DFT results

formula; space group; case; functional; remark; result
RbTlVO3; P21/m, no. 11; -; r²SCAN+U; -; V/N 20.2 Å³ per atom
InGaTe2; I4/mcm, no. 140; -0.5% uniaxial strain along [100]; PBEsol; -; "strain energy Es 0.085 meV per atom; uniaxial stress (tension positive) -0.193 GPa"
Sr2Ca(BO3)2; C2/m, no. 12; free carriers (electrons); r²SCAN + SOC; -; "300 K Seebeck coefficient when doped to 1e+18 carriers per cubic centimeter -432 uV/K; 300 K Seebeck coefficient when doped to 1e+19 carriers per cubic centimeter -240 uV/K; 300 K Seebeck coefficient when doped to 1e+20 carriers per cubic centimeter -84 uV/K; 300 K Seebeck coefficient when doped to 1e+21 carriers per cubic centimeter -20 uV/K"
NaSbO3/NaTaO3 on SrTiO3(001); -; -; a dielectric-dependent hybrid + SOC; this method failed a lab check: barrier for electrons; Ec(NaTaO3) - Ec(NaSbO3) 1.51 eV